{"compound": "Sr18NiTi8O36", "space_group": "C2/m", "method": "r2SCAN meta-GGA", "bulk modulus B [GPa]": 137}
{"compound": "TiIrPtAl", "space_group": "I-4m2", "system": "(001) surface, ending in half a plane of IrPt over TiAl", "method": "r2SCAN meta-GGA", "mean in-plane tensile surface stress [N/m]": 0.3}